At the r2SCAN level, BaAl2Ge2 (space group I4/mmm) shows a magnetic moment per atom of 0.00 μB/atom.

At the r2SCAN+rVV10 level, a SiB3(100)/PbTe(100) stack shows a work of separation of 1.74 J m-2, a shortest interatomic distance across the interface of 2.25 Å and an interface dipole potential of 0.777 eV.

According to r2SCAN, CuCoPtS4 (space group #74) has an E_above_hull of 0.0 meV per atom, an E_coh per atom of 4.25 eV/atom, a D_calc of 6.47 g/cm^3 and a formation energy with SOC of -0.517 eV/atom.

At the r2SCAN+rVV10 level, PmBiO2Br2 (space group P4mm) shows an effective mass of electrons of 0.29 m_e.